Simulation summary

crystal & symmetry & theory & formation energy of a 5 nm nanoparticle from MLIP-relaxed slabs (no DFT relaxation) [eV per atom] \\
\hline
ZnNi12O6(OH)10F4 & C2/m & r2SCAN+U, with faces that a learned potential relaxed and DFT didn't & -1.318 \\